According to DFT-r2SCAN, LaPtGaN (space group P4/nmm) has a modulus of elasticity in shear of 56.4 GPa, a Young's modulus of elasticity of 149 GPa, a transverse contraction ratio of 0.32, a density of 9.82 g/cm³, a bulk modulus (K) of 135 GPa and a universal anisotropy index (5G_V/GR + KV/KR − 6) of 0.56.

At the DFT-r2SCAN level, tetragonal ordered NiIn₀.₂Al₀.₈ (space group No. 123) shows a free-carrier plasma energy without interband screening of 6.63 eV, a lowest bare plasma energy over all polarisations of 5.88 eV, a position of the lowest plasmon resonance of 17.18 eV, a solar absorptance of an opaque sample of 39 %, a visible light transmittance of a 10 nm film of 35 % and an energy width ΔE of the hyperbolic window of 0.00 eV.

According to DFT-r2SCAN, hexagonal La₄FeOS₆ (space group No. 186) has a distance to the convex hull of 32 meV atom⁻¹, an atomisation energy per atom of 5.78 eV per atom and a density of 5.12 g/cm³.

At the DFT-r2SCAN level, hexagonal CaMn₂Ga₉ (space group No. 191) shows a product of resistivity and electron mean free path along the least favourable axis of 35.1 ×10⁻¹⁶ Ω m².

According to r2SCAN+rVV10 with HSE06 band edges, Zr on Y's site in YSbS3 (space group P21/m) has an ε(+1/0) − Ev of 1.36 eV and an Ec − ε(+1/0) of 0.02 eV.

According to r2SCAN+rVV10 with HSE06 band edges, ML ZrS₃/Cd(0001) (remark: this method failed a lab check: a barrier's change between two contacts, against spectra) has an n-type barrier height of 0.041 eV and a p-type barrier height of 1.983 eV.

According to r2SCAN's bands fitted to HSE06's (with spin-orbit coupling), stannite Cu2CdSiTe4 (space group I-42m) (temperature: 900, bands: hse06, carriers: electrons, doping: 19) has an E_CBM − E_VBM of the bands used (HSE06+SOC) of 1.13 eV.

According to r2SCAN+rVV10, orthorhombic Rb₂Te₂ (space group No. 55) has a volume of 38.8 Å³/atom.

According to r2SCAN+rVV10, alpha-zinc dichloride has a size of the Cl NMR quadrupolar coupling CQ of 24.1 MHz and a highest zero-field quadrupole resonance frequency of the Cl nuclei of 13.3 MHz.

At the r2SCAN with HSE06 band edges level, a native O interstitial (Oᵢ) in orthorhombic calcium titanium oxide (remark: By its imaginary polar vibration the perfect crystal would distort at 0 K, and these numbers are for the undistorted form) shows an emission bandwidth at 300 K for hole capture by a center of charge -2 of 0.66 eV.

According to MACE-MPA-0 (machine-learned potential), trigonal Ba₃SSe₂ (space group No. 164) (remark: without LO-TO splitting) has a maximum zone-center phonon frequency (no LO-TO splitting) of 210 cm^-1.

According to r2SCAN+rVV10, monoclinic FeNbTe₃ (space group No. 11) has an average Bader volume of Fe of 13.7 Å3, an average Bader volume of Nb of 15.2 Å3 and an average Bader volume of Te of 35.0 Å3.